compound & space group & theory & layer spacing in the crystal [Å] & shortest contact between layers [Å] \\
\hline
MoTeSe & R3m & r2SCAN+rVV10 & 6.78 & 3.87 \\
In3SeBr7 & P3m1 & r2SCAN+rVV10 & 6.27 & 3.81 \\